Calculated properties

formula; space group; theory; remark; result
RbKNa2Br4; P2/m; r²SCAN+rVV10; -; "energy above hull 24 meV/atom; cohesive energy 3.11 eV/atom; density 3.26 g/cm³"
amorphous Ge30Ga15Se55; -; r²SCAN+rVV10; a learned potential made the glass; "harmonic heat capacity (100 K) 0.227 J/(g K); harmonic heat capacity (150 K) 0.273 J/(g K); harmonic heat capacity (200 K) 0.295 J/(g K); harmonic heat capacity (250 K) 0.306 J/(g K); harmonic heat capacity (300 K) 0.313 J/(g K); harmonic heat capacity (400 K) 0.320 J/(g K)"